Calculations on monoclinic copper magnesium chloride (CuMg5Cl12) (space group #12) with r2SCAN+rVV10 shifted to the HSE06 gap yield a refractive index extrapolated to infinite wavelength of 1.71, an optical dielectric constant of 2.91, a refractive index at a wavelength of 589 nm of 1.73, a long-wavelength Δn of 0.072, a birefringence at a wavelength of 589 nm of 0.088 and an Abbe's number of 31.
Calculations on NaCaTaS4 (space group P21/m) with r2SCAN+rVV10 shifted to the HSE06 gap yield a refractive index extrapolated to infinite wavelength of 2.26, an optical dielectric constant of 5.09, a refractive index at a wavelength of 589 nm of 2.39, a long-wavelength Δn of 0.088, a birefringence at a wavelength of 589 nm of 0.108 and an Abbe's number of 13.